* triclinic palladium platinum iodide (PdPt2I6) [#2]: r2SCAN+rVV10 ρ 7.10 g/cm3, E_compound − E_competing phases 38 meV per atom, atomisation energy per atom 2.99 eV atom⁻¹